## HfZrIrCu [F-43m]
DFT-r2SCAN results
bulk modulus: 172 GPa

## Ca<sub>2</sub>Ni<sub>3</sub>GaAs<sub>4</sub> [P-4m2, #115]
DFT-r2SCAN results
permittivity at 633 nm (ε1): 1.3
permittivity at 633 nm (ε2): 10

## RuO<sub>2</sub>(110)/ZrSiO<sub>4</sub>(100) interface
r2SCAN+rVV10 with HSE06 band edges results
remark: this method failed a lab check: a barrier's change between two metals on one substrate
electron barrier: 3.50 eV
hole barrier: 2.99 eV

## RbPuGeS<sub>4</sub> [P-1, #2]
r2SCAN+rVV10 results
mean electron effective mass: 13.00 m_e

## La<sub>4</sub>GePTe<sub>2</sub> [Imma, #74], ordering with Imma symmetry, 46% of pairs unlike
MACE-MPA-0 (machine-learned potential) results
formation energy: -1.50 eV/atom

## crystalline HfMoN<sub>2</sub>/Al<sub>2</sub>O<sub>3</sub> gate stack, with 2 interfacial O atoms per nm²
r2SCAN with HSE06 band edges results
remark: a learned potential made the glass; doubtful
hole barrier: 4.06 eV

## Sr<sub>4</sub>CaO<sub>5</sub> [I4/m, #87], free holes
HSE06 with spin–orbit coupling results
Seebeck coefficient at 300 K (doping 1e+18 per cm³): 668 μV/K
Seebeck coefficient at 300 K (doping 1e+19 per cm³): 471 μV/K
Seebeck coefficient at 300 K (doping 1e+20 per cm³): 285 μV/K
Seebeck coefficient at 300 K (doping 1e+21 per cm³): 150 μV/K

## KNd(CO<sub>3</sub>)<sub>2</sub> [Pmn2<sub>1</sub>, #31]
DFT-r2SCAN results
remark: 4f levels left out
switching barrier upper bound: 366 meV/atom
ideal switching field upper bound: 240 MV/cm
non-polar reference's energy above the crystal: 366 meV/atom

## KTlCdCl<sub>4</sub> [P2<sub>1</sub>/m, #11]
r2SCAN+rVV10 results
mean Bader basin volume (K): 21.3 Å³
mean Bader basin volume (Tl): 31.4 Å³
mean Bader basin volume (Cd): 19.0 Å³
mean Bader basin volume (Cl): 34.2 Å³

## C<sub>14</sub>H<sub>15</sub>BrClN<sub>3</sub>O<sub>3</sub> [P-1, #2]
r2SCAN+rVV10 shifted to the HSE06 gap results
refractive index at 589 nm (at 43° from a): 1.37
refractive index at 589 nm (at 36° from c): 1.66
refractive index at 589 nm (at 40° from b): 2.03

## MgO [P3m1, #156], +1.2% shear, axes [1-100] and [11-20]
DFT-r2SCAN results
static dielectric constant: 5.7
experiment: unstrained MgO (phase not stated): static permittivity = 9.65 (298 K, at 100 Hz)

## BaMnAsO<sub>6</sub> [P312, #149], T = 600 K
r2SCAN+U results
remark: metallic, and in good metals electrons carry most of the heat; the lattice part leaves out scattering by electrons, so may be too high
lattice thermal conductivity: 2.3 W/(m K)
isotopically pure lattice thermal conductivity: 2.3 W/(m K)
lattice thermal conductivity in 100 nm grains: 2.0 W/(m K)
lattice thermal diffusivity: 0.82 mm²/s
isochoric heat capacity: 2.79 MJ/(m³ K)
heat capacity weighted anharmonic linewidth percent of frequency: 5.2